Calculated properties

We ran DFT (r2SCAN) on Ba₄CuO₁₂W₂Y (P4/mmm) (remark: has imaginary modes) and found that its electronic permittivity is 5.24, its refractive index is 2.29, its birefringence is 0.004, its reflectance below the gap is 0.154, its electronic polarisability is 40.4 Å³ per formula unit and its highest polar longitudinal frequency is 696 cm-1.
When an Al atom occupying a Si lattice site (AlSi) in argyrodite Cu₈Se₆Si (Pmn2₁) (in the growth that favours it most) is calculated with r2SCAN with HSE06 band edges (remark: By its imaginary polar vibration the perfect crystal would distort at 0 K, and these numbers are for the undistorted form), the formation energy with Fermi level at valence band top (charge 0) is 0.87 eV and the formation energy with Fermi level at valence band top (charge -1) is 0.90 eV.
When AsLiRb₂S₄ (Fddd) is calculated with hybrid DFT (HSE06), the theoretical least direct gap is 3.26 eV and the theoretical band gap with spin-orbit coupling is 3.25 eV.
We ran hybrid DFT (HSE06) on Ni₄PtZr (F-43m) (at 5 GPa) and found that its lowest optical phonon at the zone centre (negative if imaginary) is 132.7 cm⁻¹.